Calculated properties

formula & space group & functional & remark & p-type doping limit above the VBM [eV] & n-type pinning energy below the conduction band minimum [eV] \\
\hline
CaAl2Te4 & P4/nbm & r2SCAN+rVV10 with HSE06 band edges & - & 0.21 & 0.32 \\
orthorhombic ordered Sr0.25Ca0.75Te & Cmmm & r2SCAN+rVV10 with HSE06 band edges & - & -0.51 & -1.10 \\
Ti2SnO6 & P-31m & r2SCAN with HSE06 band edges & only lower bounds & 1.71 & -0.24 \\
tetragonal Sn2ZnBeAs4 & I-4 & r2SCAN with HSE06 band edges & - & -0.28 & 0.04 \\